Calculated properties

compound  space group  functional  energy above the ground-state hull [meV atom⁻¹]  energy of cohesion [eV atom⁻¹]  DOS at the Fermi level [per eV per atom]  unrenormalized Sommerfeld coefficient γ$_0$ [mJ/(mol K²)]  mass density [g/cm^3]
monoclinic TiRhSi  P2$_1$/m, No. 11  r2SCAN meta-GGA  15  5.94  0.59  4.17  6.92